{"formula": "orthorhombic CsBaBr3", "sg": "Pnma, no. 62", "xc": "r2SCAN", "net magnetic moment [μB/formula unit]": 0.00}
{"formula": "NaNiMoF6", "sg": "R3", "xc": "r2SCAN+U", "net magnetic moment [μB/formula unit]": 0.00}
{"formula": "orthorhombic KCrBr3", "sg": "Pnma, no. 62", "xc": "HSE06", "net magnetic moment [μB/formula unit]": 4.0}
{"formula": "orthorhombic Nb3HfV2GeSi2", "sg": "Amm2, no. 38", "xc": "PBEsol", "remark": "another spin order may be lower", "net magnetic moment [μB/formula unit]": 1.17}
{"formula": "monoclinic Nb3P4", "sg": "C2, no. 5", "xc": "r2SCAN+rVV10", "net magnetic moment [μB/formula unit]": 0.00}
{"formula": "tetragonal ZrMoTc2", "sg": "P4/mmm, no. 123", "xc": "r2SCAN", "net magnetic moment [μB/formula unit]": 0.00}
{"formula": "trigonal TiNb2S6", "sg": "P-3m1, no. 164", "xc": "LDA", "net magnetic moment [μB/formula unit]": 0.00}
{"formula": "trigonal K3Nb3V2O14", "sg": "P-3m1, no. 164", "xc": "r2SCAN", "net magnetic moment [μB/formula unit]": 0.00}
{"formula": "rhombohedral IrSiTe3", "sg": "R-3, no. 148", "xc": "r2SCAN+rVV10", "net magnetic moment [μB/formula unit]": 0.00}
{"formula": "orthorhombic ScAsTe", "sg": "Cmcm, no. 63", "xc": "PBE", "net magnetic moment [μB/formula unit]": 0.00}
{"formula": "trigonal YAl2Ge2", "sg": "P-3m1, no. 164", "xc": "r2SCAN", "net magnetic moment [μB/formula unit]": 0.00}
{"formula": "triclinic iron fluorosulfate (Fe(SO4)F)", "sg": "P-1, no. 2", "xc": "r2SCAN+U", "net magnetic moment [μB/formula unit]": 0.00}
{"formula": "rhombohedral Ti3AsTe2", "sg": "R-3m, no. 166", "xc": "r2SCAN+rVV10", "net magnetic moment [μB/formula unit]": 0.00}
{"formula": "monoclinic VPtSe4", "sg": "P2/m, no. 10", "xc": "vdW-DF-cx", "remark": "another spin order may be lower", "net magnetic moment [μB/formula unit]": 1.23}
{"formula": "rhombohedral ScHf3N4", "sg": "R-3m, no. 166", "xc": "r2SCAN", "net magnetic moment [μB/formula unit]": 0.00}
{"formula": "tetragonal Mn3Pd5", "sg": "P4/mmm, no. 123", "xc": "r2SCAN", "net magnetic moment [μB/formula unit]": 4.29}